{"compound": "Sr3TaO5", "space_group": "P21", "method": "r2SCAN meta-GGA", "conventional cell volume [Å³]": 578.9, "number of atoms in the cell": 36}
{"compound": "rock-salt HfN", "method": "r²SCAN+D3(BJ)-ATM+SOC", "conventional cell volume [Å³]": 92.04, "number of formula units Z": 4, "volume per atom [Å³]": 11.51}
{"compound": "IrPtGeSi", "space_group": "Pmn21", "method": "DFT (PBEsol)", "conventional cell volume [Å³]": 120.5, "number of formula units Z": 2}
{"compound": "cubic SnSrO3", "space_group": "Pm-3m, cubic", "method": "DFT (PBE)", "conventional cell volume (Z = 1) [Å³]": 68.98, "volume per atom [Å³]": 13.80}
{"compound": "InAg2I5", "space_group": "C2, monoclinic", "method": "r2SCAN meta-GGA", "conventional cell volume (16 atoms) [Å³]": 647.2}
{"compound": "Fe4PrP12", "space_group": "Im-3, cubic", "method": "DFT (PBE)", "conventional cell volume (Z = 2) [Å³]": 478.7, "volume per atom [Å³]": 14.08}
{"compound": "Ni2Co3Si10", "space_group": "R-3m, rhombohedral", "method": "GFN1-xTB (tight binding)", "conventional cell volume (hexagonal axes, Z = 3) [Å³]": 633.0, "volume per atom [Å³]": 14.07}
{"compound": "GaZnScHf", "space_group": "F-43m, cubic", "method": "DFT-LDA", "conventional cell volume [Å³]": 272.2, "number of formula units Z": 4}
{"compound": "Au5Pd5Y2", "space_group": "C2/m, monoclinic", "method": "r2SCAN meta-GGA", "conventional cell volume [Å³]": 422.6, "number of atoms in the cell": 24}
{"compound": "Ca2ScTaO6", "space_group": "P21/m", "method": "r2SCAN meta-GGA", "conventional cell volume [Å³]": 244.4, "number of formula units Z": 2}
{"compound": "W2MoC3", "space_group": "R32, rhombohedral", "method": "DFT (PBE)", "conventional cell volume (hexagonal axes) [Å³]": 188.4, "number of atoms in the cell": 18}
{"compound": "HgPt8", "space_group": "P-3m1, trigonal", "method": "r2SCAN meta-GGA", "conventional cell volume (Z = 4) [Å³]": 566.6, "volume per atom [Å³]": 15.74}